Calculated properties

- Cl1 Se2 Tl1 U1 in P2_1/m, monoclinic: r2SCAN+rVV10 distance to the convex hull 29 meV per atom, cohesive energy 4.40 eV atom⁻¹, volumetric mass density 6.73 g/cm3
- B2 Ba1 H11 N1 in Pnma, orthorhombic: r²SCAN distance to the convex hull 0.0 meV per atom, cohesive energy 3.44 eV atom⁻¹, volumetric mass density 2.09 g/cm3
- Br1 Cl4 K5 in R-3m, rhombohedral: r2SCAN+rVV10 distance to the convex hull 2 meV per atom, cohesive energy 3.36 eV atom⁻¹, volumetric mass density 2.22 g/cm3
- dicobalt chloride trihydroxide in C2/m, monoclinic: r2SCAN+U distance to the convex hull 0.0 meV per atom, volumetric mass density 3.46 g/cm3
- Cl5 K1 Np1 in C2/c, monoclinic: r2SCAN+rVV10 distance to the convex hull 45 meV per atom, cohesive energy 3.99 eV atom⁻¹, volumetric mass density 3.47 g/cm3, formation energy with SOC -2.215 eV atom⁻¹
- H7 Li1 O16 S4 in P1, triclinic: r2SCAN+rVV10 distance to the convex hull 0.0 meV per atom, cohesive energy 4.06 eV atom⁻¹, volumetric mass density 2.36 g/cm3
- As1 K1 Sn1 Te3 in P2_1/m, monoclinic: r2SCAN+rVV10 distance to the convex hull 67 meV per atom, cohesive energy 2.91 eV atom⁻¹, volumetric mass density 5.01 g/cm3, formation energy with SOC -0.406 eV atom⁻¹
- Ac2 Np1 O6 in Pnnm, orthorhombic: r2SCAN+U distance to the convex hull 4 meV per atom, volumetric mass density 7.22 g/cm3
- Ce1 Li4 S8 Y3 in R-3m, rhombohedral: r²SCAN distance to the convex hull 15 meV per atom, cohesive energy 4.99 eV atom⁻¹, volumetric mass density 3.42 g/cm3
- MnNi2Pt9 in P4/mmm: r²SCAN distance to the convex hull 13 meV per atom, cohesive energy 5.53 eV atom⁻¹, volumetric mass density 18.39 g/cm3, formation energy with SOC -0.214 eV atom⁻¹
- Ag1 Au1 Cs2 H6 in I4/mmm, tetragonal: r²SCAN distance to the convex hull 6 meV per atom, cohesive energy 2.35 eV atom⁻¹, volumetric mass density 5.09 g/cm3, formation energy with SOC -0.191 eV atom⁻¹
- TiTeO3F2 in P21/m: r2SCAN+rVV10 distance to the convex hull 0.0 meV per atom, cohesive energy 5.08 eV atom⁻¹, volumetric mass density 4.53 g/cm3, formation energy with SOC -2.540 eV atom⁻¹
- Li1 Mn1 O6 Pu1 in P-31c, trigonal: r²SCAN distance to the convex hull 139 meV per atom, cohesive energy 4.94 eV atom⁻¹, volumetric mass density 6.42 g/cm3, formation energy with SOC -2.225 eV atom⁻¹
- Ba2 Cu1 F14 Fe2 Mg1 in C2/c, monoclinic: r2SCAN+U distance to the convex hull 22 meV per atom, volumetric mass density 4.69 g/cm3
- Li2Pb3NpSe6 in C2/m: r2SCAN+rVV10 distance to the convex hull 17 meV per atom, cohesive energy 3.89 eV atom⁻¹, volumetric mass density 7.20 g/cm3, formation energy with SOC -1.023 eV atom⁻¹
- Cs1 Cu1 P1 S4 in I4/mcm, tetragonal: r2SCAN+rVV10 distance to the convex hull 38 meV per atom, cohesive energy 3.62 eV atom⁻¹, volumetric mass density 2.72 g/cm3
- La2 Na3 Te6 U1 in C2/m, monoclinic: r2SCAN+rVV10 distance to the convex hull 1 meV per atom, cohesive energy 4.22 eV atom⁻¹, volumetric mass density 5.54 g/cm3, formation energy with SOC -1.466 eV atom⁻¹
- MnFe2Ti3(PO4)6 in P1: r2SCAN+U distance to the convex hull 26 meV per atom, volumetric mass density 3.30 g/cm3
- Fr2 O12 Te3 Ti1 in R-3m, rhombohedral: r²SCAN distance to the convex hull 0.0 meV per atom, volumetric mass density 6.66 g/cm3, formation energy with SOC -1.682 eV atom⁻¹
- Li3FeHP2O8 in P-1: r2SCAN+U distance to the convex hull 30 meV per atom, volumetric mass density 3.13 g/cm3
- O5 Pb1 Ti2 in Pmmn, orthorhombic: r²SCAN distance to the convex hull 39 meV per atom, cohesive energy 6.10 eV atom⁻¹, volumetric mass density 5.78 g/cm3, formation energy with SOC -2.760 eV atom⁻¹
- C7H6O5 in P2_1/c, monoclinic: r2SCAN+rVV10 distance to the convex hull 168 meV per atom, cohesive energy 5.16 eV atom⁻¹, volumetric mass density 1.80 g/cm3
- As1 H1 S2 in Pna2_1, orthorhombic: r2SCAN+rVV10 distance to the convex hull 1 meV per atom, cohesive energy 3.06 eV atom⁻¹, volumetric mass density 2.97 g/cm3
- N3 Th1 V1 in P1, triclinic: r²SCAN distance to the convex hull 0.0 meV per atom, cohesive energy 6.49 eV atom⁻¹, volumetric mass density 9.04 g/cm3, formation energy with SOC -1.492 eV atom⁻¹
- Rb2Be3Se4 in Ibam: r²SCAN distance to the convex hull 0.0 meV per atom, cohesive energy 3.68 eV atom⁻¹, volumetric mass density 4.12 g/cm3
- Ba2 O6 Pb1 U1 in Fm-3m, cubic: r²SCAN distance to the convex hull 115 meV per atom, cohesive energy 5.77 eV atom⁻¹, volumetric mass density 7.53 g/cm3, formation energy with SOC -2.829 eV atom⁻¹
- Ag2 Ca1 F8 in P4/mcc, tetragonal: r²SCAN distance to the convex hull 0.0 meV per atom, cohesive energy 3.39 eV atom⁻¹, volumetric mass density 4.10 g/cm3
- KAl2O2(PO4) in C2/c: r²SCAN distance to the convex hull 52 meV per atom, cohesive energy 5.71 eV atom⁻¹, volumetric mass density 2.91 g/cm3
- C20H18O2 in P-1, triclinic: r2SCAN+rVV10 distance to the convex hull 181 meV per atom, cohesive energy 5.14 eV atom⁻¹, volumetric mass density 1.39 g/cm3
- CsSbSe2 in P21/c: r2SCAN+rVV10 distance to the convex hull 0.0 meV per atom, cohesive energy 3.09 eV atom⁻¹, volumetric mass density 4.87 g/cm3, formation energy with SOC -0.844 eV atom⁻¹ [lab value: density = 4.92 g/cm³ (direct density measurement)]
- Y-114 in Cc, monoclinic: r2SCAN+U distance to the convex hull 6 meV per atom, volumetric mass density 5.38 g/cm3
- Br6 Mg1 Rb2 Sr1 in P2_1/c, monoclinic: r2SCAN+rVV10 distance to the convex hull 25 meV per atom, cohesive energy 3.47 eV atom⁻¹, volumetric mass density 3.78 g/cm3